DFT results

NiPt₇Si₈ (Pm) was studied in r2SCAN, harmonic, where its first phonon bandgap edge ratio f_upper/f_lower from r2SCAN (1 when no gap exists) equals 1.20, its r2SCAN zero-point vibrational energy equals 39.3 meV per atom and its r2SCAN phonon entropy Sph(298 K) equals 483 J/(mol K).